DFT results

1. BiCl$_{6}$CoRb [C2]: r2SCAN+U+rVV10 V/N 30.7 Å³ per atom
2. Ca$_{2}$O$_{6}$RuTl$_{2}$ [C2/m]: r²SCAN local magnetic moment on Ru 1.22 μ_B
3. geikielite (MgO$_{3}$Ti), chlorine substitutional on oxygen: r2SCAN with HSE06 band edges (remark: further charges may be stable) emission linewidth at 300 K for hole capture by the 0 charge state 0.67 eV
4. spinel Cr$_{2}$MnS$_{4}$ [Fd-3m]: HSE06 magnetic moment 1.57 μB/atom; vs experiment: saturation moment per atom 0.181 μB (spinel, 4.2 K, at 10 kOe)
5. AlBiN$_{4}$Sc$_{2}$ [Pmmm]: HSE06 V/N 12.0 Å³ per atom
6. Cu$_{12}$Y [I4/mmm]: r²SCAN (remark: metallic, and in good metals electrons carry most of the heat) bulk-to-shear modulus ratio 2.79, longitudinal elastic wave velocity (v$_{l}$) 4.94 km/s, transverse sound velocity 2.43 km/s, Debye velocity 2.73 km/s, Debye characteristic temperature 346 K, lower limit of lattice thermal conductivity 0.99 W/(m·K)
7. Ga$_{6}$ScZr$_{2}$ [P6/mmm]: r²SCAN unit-cell edge length a 7.100 angstrom, c lattice constant 3.674 angstrom, density 6.684 g/cm3, average nearest-neighbour interatomic distance 2.575 angstrom
8. P$_{4}$W [C2/c]: r²SCAN elastic stiffness constant C$_{46}$ -6.3 GPa
9. α-Al$_{2}$O$_{3}$ [R-3c], germanium substitutional on aluminum complexed with a zinc substitutional on aluminum: HSE06 (remark: some electrons of Ge_Al–Zn_Al(-4) may be the host's own; Ge_Al–Zn_Al(-4) may not be converged; some electrons of Ge_Al(-3) may be the host's own) pair binding energy (energy released on pairing) for n-type limit, E$_{F}$ = E$_{c}$ -0.94 eV
10. CFN$_{2}$Y [P2$_{1}$/m], nitrogen on the fluorine site: r2SCAN with HSE06 band edges zero-phonon line (ZPL) for hole capture at q = -1 2.42 eV
11. FeGe$_{3}$Mn$_{2}$ [Cmmm]: r²SCAN ratio of absorption cross-section to particle volume for a small sphere suspended in water at wavelengths of 400 to 700 nm 15 μm²/μm³, ratio of absorption cross-section to particle volume for a small sphere suspended in water at wavelengths of 700 to 1350 nm 5.2 μm²/μm³
12. Au$_{6}$Ge$_{2}$SiSr$_{3}$ [P-3m1]: r²SCAN average Bader charge of Sr 1.48 e, average Bader charge of Au -0.86 e, average Bader charge of Ge -0.15 e, average Bader charge of Si 1.03 e
13. alpha-HIO$_{3}$, (101)-oriented surface, O-terminated, with O beneath, from the bulk band edges: HSE06 surface EA 3.73 eV
14. CrSiTe$_{3}$ [R-3], for T = 300 K: r2SCAN+rVV10 median phonon group velocity (heat-carrying modes, κ$_{max}$ direction) 1.8 km/s, τ$_{median}$ of heat carriers along the axis of largest κ 43 ps
15. O$_{12}$Ti$_{3}$Y$_{4}$ [P-1]: r²SCAN ε(0) 18.0
16. MoNb$_{4}$Ru [P4/mmm]: r²SCAN elastic stiffness constant C$_{11}$ 351 GPa, elastic stiffness constant C$_{12}$ 168 GPa, elastic stiffness constant C$_{13}$ 147 GPa, elastic stiffness constant C$_{33}$ 338 GPa, elastic stiffness constant C$_{44}$ 70.3 GPa, elastic stiffness constant C$_{66}$ 65.8 GPa
17. CoIr$_{2}$Nb [Cmcm]: r²SCAN elastic stiffness constant C$_{11}$ 498 GPa, elastic stiffness constant C$_{12}$ 175 GPa, elastic stiffness constant C$_{13}$ 138 GPa, elastic stiffness constant C$_{22}$ 474 GPa, elastic stiffness constant C$_{23}$ 182 GPa, elastic stiffness constant C$_{33}$ 525 GPa
18. Pm-3m TmAu(100)/Fm-3m HfN(100) stack: r2SCAN+rVV10 interfacial work of separation 2.18 J m-2, minimum distance across the interface d$_{min}$ 2.52 angstrom, contact potential difference 1.30 eV
19. TiRuRhAl [F-43m], electrons: r2SCAN+SOC (remark: The undoped crystal's own electrons and holes change the coefficient by 10 μV/K or more up to 10¹⁹ per cm³ at 300 K, up to 10²⁰ at 600 K and up to 10²¹ at 900 K, and the second set's often at heavier doping and lower temperature too. Those values hang on the gap, and on giving electrons and holes the same relaxation time. HSE06 gives these bands a gap of 0.45 eV) absolute Seebeck coefficient S(T = 600 K) at doping level N = 1e+18 cm⁻³ -23 μV/K, absolute Seebeck coefficient S(T = 600 K) at doping level N = 1e+19 cm⁻³ -42 μV/K, absolute Seebeck coefficient S(T = 600 K) at doping level N = 1e+20 cm⁻³ -165 μV/K, absolute Seebeck coefficient S(T = 600 K) at doping level N = 1e+21 cm⁻³ -105 μV/K
20. Y2CoCrO6 [P21/c]: r2SCAN+U compression modulus 203 GPa
21. CaO$_{8}$PtV$_{2}$ [P-3m1]: r²SCAN shear modulus G 23.7 GPa, E 65.6 GPa, Poisson's ratio ν 0.38, density 4.59 g/cm3, K 91.1 GPa, universal elastic anisotropy index 2.3
22. Bi$_{4}$O$_{12}$Si$_{3}$ [I-43d]: PBE0 second-order elastic constant C$_{33}$ 131 GPa, second-order elastic constant C$_{44}$ 53.1 GPa, second-order elastic constant C$_{66}$ 53.1 GPa
23. Ca2In7Sn2 [C2/m]: r²SCAN density of states at the Fermi level 0.42 per eV per atom
24. Fr2NaYF6 [Fm-3m]: HSE06 calculated minimum direct band gap 8.58 eV, calculated band gap in the presence of spin-orbit coupling 8.05 eV, calculated smallest direct gap including spin–orbit coupling (SOC) 8.05 eV